formula	theory	remark	dens. [g/cm3]
a-Ge35Se48Te17	r2SCAN+rVV10	a learned potential made the glass	4.60